Q: What does r²SCAN give for InPbPt10 [Pmmm]?
A: The cell volume V (12 atoms) is 194.5 Å³.

Q: What does r²SCAN give for CLaO [C2/m]?
A: The cell volume is 207.6 Å³ and the number of atoms in the cell is 12.

Task: estimate the r²SCAN+rVV10 result for CaNSr [R3m].
Answer: volume of the conventional unit cell (hexagonal axes) 237.0 Å³ and number of formula units Z 3

Q: What does r²SCAN+D3(BJ) give for indium monobismuthide [F-43m]?
A: The cell volume is 302.3 Å³ and the number of formula units Z is 4.

Q: What does GGA-PBEsol give for CoMgO2 [Pmn21]?
A: The volume of the conventional unit cell (Z = 2) is 92.53 Å³.

Task: estimate the PET-OMat-S (machine-learned potential) result for ordered PtSSe0.5Te0.5 [P21/m] (remark: doubtful: it relaxed to a cell whose proportions differ from the given one's by over 8%).
Answer: unit cell volume (12 atoms) 279.9 Å³

Q: What does r²SCAN give for MgV3Fe8 [R3m] (remark: doubtful)?
A: The volume of the unit cell (hexagonal axes) is 465.3 Å³ and the number of formula units Z is 3.

Task: estimate the GGA-PBE result for Gd3Ni [Pnma].
Answer: cell volume (Z = 4) 429.8 Å³

Task: estimate the r²SCAN+D4 result for As3Se2Te [P-3m1].
Answer: volume of the unit cell 292.4 Å³, number of formula units Z 2 and volume per atom 24.37 Å³

Task: estimate the r²SCAN result for BaPtZn [P63/mmc].
Answer: unit cell volume 156.3 Å³, number of formula units Z 2 and volume per atom 26.05 Å³

Task: estimate the r²SCAN result for elemental boron [Pnnm].
Answer: unit-cell volume (28 atoms) 195.4 Å³

Q: What does TM give for cubic BaMoO3?
A: The volume of the unit cell (Z = 1) is 66.17 Å³.

Task: estimate the MACE-MPA-0 (machine-learned potential) result for ordered GaSb0.75P0.25 [P-43m].
Answer: cell volume V (8 atoms) 218.2 Å³ and volume per atom 27.27 Å³

Task: estimate the GGA-PBEsol result for Mg5O6Zn [P-3m1].
Answer: cell volume V 112.8 Å³ and number of atoms in the cell 12

Q: What does r²SCAN+rVV10 give for Ca2Eu2BiAsO [I4mm]?
A: The cell volume V is 358.0 Å³ and the number of formula units Z is 2.

Q: What does GGA-PBE give for CGSe [P3m1]?
A: The unit cell volume (Z = 1) is 91.93 Å³.